* Nb3Co5 (Cmmm): r2SCAN meta-GGA magnetic polarization J 0.52 T, electron spin polarisation at εF 33 %